First-principles data

r2SCAN meta-GGA run on orthorhombic Cu2Ni3Sc (space group #65) finished: unit-cell volume = 154.6 Å³, number of atoms in the cell = 12